Calculated properties

formula & symmetry & system & method & remark & result \\
\hline
C15H15N3O3S & P-1 & - & r2SCAN+rVV10 shifted to the HSE06 gap & - & refractive index at 45° from [001] at a wavelength of 589 nm 1.65; n (λ = 589 nm, E at 39° to a) 1.87; 589 nm refractive index along an indicatrix axis inclined at 31° to b 1.97 \\
Li2Pb(OH)6 & P21/c & - & r²SCAN & - & distance between the nearest oxygen and hydrogen atoms 0.97 angstrom; distance between the nearest lithium and oxygen atoms 1.92 angstrom; distance between the nearest lead and oxygen atoms 2.16 angstrom \\
Pu$_{2}$RbCl$_{7}$ & Cmmm & - & r2SCAN+rVV10 & - & unsigned on-site spin magnetic moment (Pu, w/ SOC) 4.52 μ_B \\
Ga$_{2}$Pt$_{2}$ScIn & P$\bar{3}$m1 & - & LDA & doubtful: it includes the strain energy of another functional's geometry & formation energy -0.7 eV per atom \\
In$_{2}$Sc$_{4}$O$_{9}$ & P$\bar{3}$c1 & N-on-O substitution, 6f site at (0.31, 0, 0.25), at the chemical potential limit giving the lowest defect formation energy & r2SCAN with HSE06 band edges & further charges may be stable & formation energy in the +3 charge state with the Fermi level at the valence band maximum -0.93 eV; formation energy in the +2 charge state with the Fermi level at the valence band maximum 0.25 eV; formation energy in the +1 charge state with the Fermi level at the valence band maximum 1.96 eV; formation energy in the 0 charge state with the Fermi level at the valence band maximum 3.28 eV; formation energy in the -1 charge state with the Fermi level at the valence band maximum 5.47 eV \\
Th2S3-type titanium sesquioxide & Pnma & - & TM & - & calculated occupied-unoccupied gap 0.177 eV \\
WPtS2Se2 & Pm & - & vdW-DF-cx & doubtful: it includes the strain energy of another functional's geometry & formation energy -0.3 eV per atom \\
Ag5(AsO4)Se & P4/nmm & - & r²SCAN & - & bandgap pressure coefficient α$_{P}$ -15.1 meV/GPa; calculated band gap volume deformation potential 0.97 eV; calculated rate of change of the minimum vertical gap with the natural logarithm of volume -0.08 eV; K 64.3 GPa \\
Ni6InO8 & Fm-3m & - & MACE-MPA-0 (machine-learned potential) & - & lowest Γ-point phonon frequency excluding acoustic modes (imaginary reported as negative) 106.0 cm-1 \\
Na2Ag2NpSe4 & C2/m & - & HSE06 & - & calculated energy gap 1.4 eV \\
gamma-sodium metaaluminate & - & at 600 kelvin & r²SCAN & - & 50% thermal conductivity accumulation frequency at 100 nm grain size 89 cm-1; 90% thermal conductivity accumulation frequency at 100 nm grain size 486 cm-1 \\
Bi$_{3}$Sn$_{3}$La$_{2}$ & Pmmm & - & r2SCAN+rVV10 & - & Re ε$_{r}$ at 633 nm wavelength -10; imaginary permittivity ε″ at 633 nm 22 \\
Ag$_{2}$SrNa$_{2}$Sb$_{2}$ & R$\bar{3}$m & - & r2SCAN+rVV10 & - & volume 26 Å3/atom \\
Ga$_{3}$ZnNaAs$_{2}$Se$_{2}$ & P3m1 & - & HSE06 & - & calculated E$_{g}$^dir 1.00 eV \\
Rb3ScV2O8 & P-3m1 & - & r2SCAN shifted to the HSE06 gap & - & n$_{o}$(589 nm) 1.90; RI at 589 nm (along c) 1.94 \\
La2Au3Sn6 & Cmcm & - & r²SCAN & - & volume 26 Å3/atom \\